Calculated properties

We ran HSE06 hybrid DFT on CaCl2-type CaBr2 (Pnnm) and found that its total magnetic moment is 0.00 μB/formula unit.